r2SCAN+U gives the (001) surface of Sr2CrMoO6 (C2/m) (ending in half a plane of Cr over O) a sphere-integrated magnetisation of the outermost chromium atoms of 2.05 μ_B and a sphere-integrated magnetisation of the outermost molybdenum atoms of 0.43 μ_B.

r2SCAN+U predicts that MgFe(SeO4)2 (I-4m2) has a Mg RMS displacement per axis at 0 K of 0.061 Å, a Fe RMS displacement per axis at 0 K of 0.046 Å, a Se RMS displacement per axis at 0 K of 0.036 Å and an O RMS displacement per axis at 0 K of 0.065 Å.

HSE predicts that CuHg2InSe4 (Cm) has a calculated electronic band gap of 0.24 eV.

r²SCAN predicts that HfNb2O7 (Pa-3) has a ΔHf of -3.08 eV/atom.